Calculations on electrons in Y3Rh9Sn3Si2 (P-62m) with r2SCAN + spin-orbit coupling (remark: The undoped crystal's own electrons and holes change the coefficient by 10 μV/K or more up to 10²¹ per cm³ at 300 K, up to 10²¹ at 600 K and up to 10²¹ at 900 K, and the second set's often at heavier doping and lower temperature too. Those values hang on the overlap, and on giving electrons and holes the same relaxation time. HSE06 gives these bands no gap) yield a thermopower at 900 K for a doping level of 1e+18 cm⁻³ of -12 μV/K, a thermopower at 900 K for a doping level of 1e+19 cm⁻³ of -12 μV/K, a thermopower at 900 K for a doping level of 1e+20 cm⁻³ of -14 μV/K and a thermopower at 900 K for a doping level of 1e+21 cm⁻³ of -27 μV/K. Calculations on a magnesium vacancy in MgSeO4 (Cmcm) (at the chemical potentials of the host's decomposition phases) with r2SCAN with HSE06 band edges yield a formation energy with the Fermi level at midgap of 2.29 eV. With r2SCAN+rVV10 with HSE06 band edges, we obtain for monolayer ZrSe3 on HfN(100) (remark: the sheet didn't stay whole; this method failed a lab check: a barrier's change between two contacts, against spectra) an electron Schottky barrier of 0.261 eV and a hole Schottky barrier of 0.963 eV. With r2SCAN+rVV10, we obtain for rock-salt LaTe (Fm-3m) a real part of the dielectric constant at a wavelength of 633 nm of 0.22 and an absorptive part ε2 of the complex permittivity for 633 nm light of 4.5. With r2SCAN, we obtain for Mg6ZnIn (P4/mmm) a Zn 3d partial density of states at the Fermi level per eV per Zn atom of 0.006, an In 5s partial density of states at the Fermi level per eV per In atom of 0.056 and an In 5p partial density of states at the Fermi level per eV per In atom of 0.60. With RPBE, we obtain for tantalum tungsten boride (TaWB2) (P2_1/m) a RPBE adsorption energy of N of -1.13 eV. Calculations on cesium bismuth selenide (CsBiSe2) (R3m) with r2SCAN+rVV10 shifted to the HSE06 gap yield an ordinary index no at 589 nm (E ⊥ c) of 3.63 and a c-axis refractive index at 589 nm of 3.16. Calculations on potassium silver hafnium chloride (KAgHfCl6) (P-31c) with r2SCAN + spin-orbit coupling yield a r2SCAN gap with SOC of 3.22 eV. Calculations on palladium nickel germanide (PdNiGe) (P4/nmm) with optB88-vdW yield a DOS near EF (about ±0.4 eV) of 0.228 states/eV per atom. Calculations on an aluminum-on-silicon substitution complexed with a silicon-on-hafnium antisite in hafnon (HfSiO4) with HSE06 (remark: Al_Si–Si_Hf can rearrange into a lower defect; the host may rearrange around Al_Si–Si_Hf(+2); shallow levels aren't counted) yield a highest thermodynamically stable charge state of 2 e. Calculations on the Ca-In compound Ca3In2 (P4_2/mnm) with r2SCAN yield a ρλ figure of merit along the worst transport axis of 44.7 ×10⁻¹⁶ Ω m² and a current spin polarization of 44 %. With r2SCAN+rVV10, we obtain for a hexagonal Hf(10-11)/orthorhombic RuSb2(010) stack (remark: this method failed a lab check: work of separation) a work per unit area to separate the interface into two free surfaces of 3.19 J m-2. With r2SCAN+U, we obtain for MnNa2P2O7 (P-1) a phonon free energy at 50 K of 81 meV atom⁻¹, a phonon free energy at 100 K of 79 meV atom⁻¹, a phonon free energy at 200 K of 69 meV atom⁻¹, a phonon free energy at 298 K of 51 meV atom⁻¹, a phonon free energy at 600 K of -36 meV atom⁻¹ and a phonon free energy at 1000 K of -203 meV atom⁻¹. Calculations on zinc scandium chromium oxide (ZnScCrO4) (Imma) with r2SCAN+U yield an enthalpy of formation of -2.75 eV atom⁻¹. With r2SCAN with HSE06 band edges, we obtain for Lu3Si on amorphous HfO2 (remark: a learned potential made the glass; doubtful) a hole Schottky barrier of 4.55 eV. Calculations on plutonium tantalum oxide (PuTa3O10) (Fddd) with r2SCAN+U yield an absolute value of the spin moment μS at the Pu site (SOC included) of 2.43 μB and a spin contribution to the total magnetic moment with SOC of 2.91 μB per formula unit.